Simulation summary

With r2SCAN meta-GGA, we obtain for LiMgInO3 [Imm2] a cell volume V of 122.7 Å³ and a number of formula units Z of 2.

With DFT (PBEsol), we obtain for Mn3Fe3Ge2 [R-3m] (remark: doubtful) a cell volume V (hexagonal axes, 24 atoms) of 269.6 Å³.

With DFT-LDA, we obtain for AlInGa2P3As [Cm] a cell volume V (16 atoms) of 343.2 Å³.

Calculations on Nb3Sb2Te5 [Pn-3m] with r2SCAN+rVV10 yield a cell volume V (Z = 4) of 957.2 Å³.

With DFT (PBEsol), we obtain for Ag3SO4F [P-43m] a cell volume V (Z = 1) of 121.5 Å³ and a volume per atom of 13.50 Å³.

Calculations on SrV2Bi2O7 [R32] with PBE+U yield a cell volume V (hexagonal axes) of 679.0 Å³ and a number of atoms in the cell of 36.

With r2SCAN+rVV10, we obtain for pyrophyllite dehydroxylate (Al2Si4O11) a cell volume V of 216.9 Å³ and a number of atoms in the cell of 17.

Calculations on BaMoV2O8 [P-3m1] with DFT (PBEsol) (remark: doubtful) yield a cell volume V (Z = 1) of 187.6 Å³.

Calculations on Zn3Si5P6 [R3] with LAK yield a cell volume V (hexagonal axes, 42 atoms) of 824.9 Å³.

With DFT-LDA, we obtain for TlAsGe2N4 [I-4] a cell volume V (16 atoms) of 218.4 Å³.

Calculations on HfPtS4 [C2/m] with r2SCAN+D3(BJ) yield a cell volume V (12 atoms) of 246.7 Å³.

Calculations on HgGa4Sb4Te [R3m] with DFT (PBEsol) yield a cell volume V (hexagonal axes, 30 atoms) of 888.9 Å³.

With PET-OMat-S (machine-learned potential), we obtain for Cd3Be2Se4Te [R3m] a cell volume V (hexagonal axes) of 775.2 Å³ and a number of formula units Z of 3.

Calculations on Sc6PdGa2 [Immm] with r2SCAN meta-GGA yield a cell volume V of 754.2 Å³ and a number of formula units Z of 4.

Calculations on BaSrCuScO3Te [P4/nmm] with HSE06+D3 yield a cell volume V of 275.7 Å³, a number of atoms in the cell of 16 and a volume per atom of 17.23 Å³.

Calculations on YbCo2 [Fd-3m] with HSE06 hybrid DFT yield a cell volume V of 402.2 Å³ and a number of atoms in the cell of 24.

Calculations on Lu2BiO3F3 [Imm2] with HSE06 hybrid DFT yield a cell volume V (Z = 2) of 243.0 Å³.

Calculations on Hf3Ni2Ir [Cmmm] with r2SCAN meta-GGA yield a cell volume V of 196.4 Å³ and a number of atoms in the cell of 12.

Calculations on Zn2OS [Pmmn] with HISS yield a cell volume V of 107.5 Å³ and a number of formula units Z of 2.

Calculations on Zn2AsBr [P3m1] with optB88-vdW yield a cell volume V (Z = 1) of 106.5 Å³.

Calculations on EuCuOSe [P4/nmm] with DFT (PBEsol) yield a cell volume V of 134.3 Å³ and a number of formula units Z of 2.

With r2SCAN meta-GGA, we obtain for Ti3CN2 [Immm] a cell volume V of 116.2 Å³, a number of atoms in the cell of 12 and a volume per atom of 9.680 Å³.

With r2SCANh, we obtain for CsHf6O2(CN2)3F15 [Cm] a cell volume V of 1038 Å³ and a number of atoms in the cell of 66.

Calculations on InGaCrF6 [C2] with r2SCAN+U yield a cell volume V of 298.6 Å³ and a number of formula units Z of 2.

With DFT (PBEsol), we obtain for Ga2AlSb2As [Cm] a cell volume V of 640.4 Å³ and a number of atoms in the cell of 24.

With DFT (PBE), we obtain for Sn2STe [Pm] a cell volume V of 121.2 Å³ and a number of formula units Z of 1.

With DFT (PBEsol), we obtain for CoIrPt2CuAl5 [Pm] a cell volume V (Z = 1) of 132.3 Å³ and a volume per atom of 13.23 Å³.

Calculations on Al2S3 [C2/m] with PBE+D3 yield a cell volume V (20 atoms) of 374.7 Å³.

Calculations on CsSmCdSe3 [Cmcm] with vdW-DF2 yield a cell volume V of 849.8 Å³ and a number of atoms in the cell of 24.

With PET-OMat-S (machine-learned potential), we obtain for VWCuPt [Pmmm] a cell volume V (Z = 1) of 56.50 Å³.

With DFT-LDA, we obtain for Au4SnIn [Cmmm] (remark: doubtful: it relaxed to a cell whose proportions differ from the given one's by over 8%) a cell volume V (Z = 2) of 222.9 Å³ and a volume per atom of 18.58 Å³.

Calculations on Ca3BSb [Pm-3m] with r2SCAN meta-GGA yield a cell volume V of 135.7 Å³ and a number of formula units Z of 1.